Calculated properties

r²SCAN run on Au2Ca (Imma) finished: phonon contribution to the entropy (T = 50 K) = 31.5 J/(mol K), phonon contribution to the entropy (T = 100 K) = 67.5 J/(mol K), phonon contribution to the entropy (T = 200 K) = 114.0 J/(mol K), phonon contribution to the entropy (T = 298 K) = 142.8 J/(mol K), phonon contribution to the entropy (T = 600 K) = 194.7 J/(mol K), phonon contribution to the entropy (T = 1000 K) = 232.8 J/(mol K)
PBEsol+DMFT run on RuOCl2 (Immm) finished: γel = 2.916 mJ/(mol K²)